compound  symmetry  functional  conventional cell volume (24 atoms) [Å³]
Y6Zn4GaSn  C2/m  BEEF-vdW  568.5